Computed values

* La2CoSi [R3m]: SevenNet-l3i5 (machine-learned potential) (remark: doubtful: it relaxed to a cell whose proportions differ from the given one's by over 8%) cell volume V (hexagonal axes, Z = 3) 311.7 Å³, volume per atom 25.98 Å³
* BaFeSi4O10 [P4/ncc]: vdW-DF2 cell volume V 966.4 Å³, number of atoms in the cell 64
* yttrium ruthenium phosphide YRu$_2$P$_2$ [I4/mmm]: r2SCAN cell volume V (10 atoms) 155.8 Å³
* indium gallium aluminum nitride InGa$_3$Al$_4$N$_8$ [P3m1]: LDA cell volume V (16 atoms) 180.6 Å³, volume per atom 11.29 Å³
* CaMg3Se4 [Pm-3m]: r2SCAN cell volume V (8 atoms) 176.4 Å³, volume per atom 22.05 Å³
* copper rhenium selenide Cu$_2$Re$_3$Se$_6$ [C2/c]: r2SCAN cell volume V (88 atoms) 2012 Å³, volume per atom 22.86 Å³
* hafnium zirconium titanium nitride HfZr$_2$Ti$_2$N$_5$ [Immm]: PET-MAD-S 1.6 (machine-learned potential) cell volume V 221.9 Å³, number of atoms in the cell 20
* P2O3 [R3m]: r2SCAN+D3(BJ) cell volume V (hexagonal axes, Z = 3) 249.4 Å³
* MgGa2Te4 [I422]: PBEsol cell volume V 398.1 Å³, number of atoms in the cell 14
* vanadium niobium oxide VNbO$_4$ [I$\bar{4}$m2]: r2SCAN cell volume V 145.9 Å³, number of atoms in the cell 12, volume per atom 12.16 Å³
* rock-salt sodium bromide: PBEsol cell volume V 207.0 Å³, number of formula units Z 4, volume per atom 25.87 Å³
* silver indium aluminum selenide AgInAl$_4$Se$_8$ [C2]: r2SCAN cell volume V 721.8 Å³, number of atoms in the cell 28
* NNaO$_2$W [I4cm]: r2SCAN+rVV10 cell volume V (20 atoms) 235.4 Å³
* AsBO$_3$Sr$_3$ [P6$_3$/mmc]: r2SCAN cell volume V 313.9 Å³, number of atoms in the cell 16
* silver manganese vanadium sulfide Ag$_3$Mn$_3$VS$_8$ [R$\bar{3}$m]: PBEsol cell volume V (hexagonal axes) 761.8 Å³, number of formula units Z 3
* Sr$_2$NiCu intermetallic [R3m]: PBEsol cell volume V (hexagonal axes) 345.1 Å³, number of atoms in the cell 12
* cesium hexaiodoplatinate (Cs$_2$PtI$_6$) [Fm$\bar{3}$m]: PET-MAD-S 1.6 (machine-learned potential) cell volume V (36 atoms) 1526 Å³
* tin silicide SnSi$_7$ [Cm]: GFN1-xTB (tight binding) cell volume V 368.0 Å³, number of formula units Z 2
* Au2Ru2MoTa [Amm2]: PBEsol cell volume V 188.8 Å³, number of atoms in the cell 12
* vanadium chromium tantalum carbide VCr$_2$Ta$_3$C$_6$ [P3]: PBE cell volume V 129.6 Å³, number of formula units Z 1
* barium manganese sulfide Ba$_2$MnS$_3$ [Pnma]: r2SCAN (remark: not the ground state) cell volume V 661.4 Å³, number of formula units Z 4, volume per atom 27.56 Å³
* D019 yttrium trialuminide [P6$_3$/mmc]: PBEsol cell volume V (Z = 2) 153.4 Å³
* K2CdBiH [P21/m]: r2SCAN+rVV10 cell volume V (10 atoms) 292.7 Å³, volume per atom 29.27 Å³
* Cl$_3$Cs$_2$I$_3$Pb$_2$ [Pmmm]: MACE-MPA-0 (machine-learned potential) cell volume V 452.0 Å³, number of formula units Z 1, volume per atom 45.20 Å³